First-principles data

r²SCAN predicts that rhombohedral WTeO$_6$ [R-3, no. 148] has a formation energy of -1.6 eV/atom.